Computed values

crystal  symmetry  method  result
Sc-Al compound ScAl₂  P6₃/mmc  r²SCAN  planar-surface α_s 40 %; plasmonic quality factor −ε_1/ε_2 at 250 nm 0.49; R at 250 nm 55 %; difference in reflectivity between polarization directions at a wavelength of 250 nm 1 points
Sr-Ga-Al compound SrGaAl  P6₃/mmc  r²SCAN  planar-surface α_s 52 %; plasmonic quality factor −ε_1/ε_2 at 300 nm 0.31; R at 300 nm 53 %; luminous transmittance in daylight (10 nm film) 47 %; difference in reflectivity between polarization directions at a wavelength of 300 nm 16 points; principal plasma energy ratio ħω_p,mid/ħω_p,max 1
Mg2Hg2In  I4mm  r²SCAN  planar-surface α_s 14 %; plasmonic quality factor −ε_1/ε_2 at 250 nm 3.98; R at 250 nm 83 %; luminous transmittance in daylight (10 nm film) 17 %
TaSeS  P3m1  r²SCAN  planar-surface α_s 53 %; plasmonic quality factor −ε_1/ε_2 at 633 nm 0.36; R at 633 nm 51 %; luminous transmittance in daylight (10 nm film) 65 %
hafnium silicide Hf₂Si  I4/mcm  r²SCAN  planar-surface α_s 47 %; plasmonic quality factor −ε_1/ε_2 at 800 nm 0.00; R at 800 nm 55 %; luminous transmittance in daylight (10 nm film) 26 %
Li-Mg-In compound LiMg₂In₂  Immm  r²SCAN  planar-surface α_s 22 %; plasmonic quality factor −ε_1/ε_2 at 300 nm 2.63; R at 300 nm 80 %; luminous transmittance in daylight (10 nm film) 16 %; difference in reflectivity between polarization directions at a wavelength of 300 nm 10 points; principal plasma energy ratio ħω_p,mid/ħω_p,max 0.91
sodium calcium rhodium germanide Na₅CaRh₂Ge₂  P4mm  r²SCAN  planar-surface α_s 39 %; plasmonic quality factor −ε_1/ε_2 at 633 nm 0.56; R at 633 nm 55 %; luminous transmittance in daylight (10 nm film) 49 %; difference in reflectivity between polarization directions at a wavelength of 633 nm 13 points; principal plasma energy ratio ħω_p,mid/ħω_p,max 1
B2 SnTe  -  r2SCAN+rVV10  planar-surface α_s 37 %; plasmonic quality factor −ε_1/ε_2 at 633 nm 0.00; R at 633 nm 45 %; luminous transmittance in daylight (10 nm film) 14 %; difference in reflectivity between polarization directions at a wavelength of 633 nm 0 points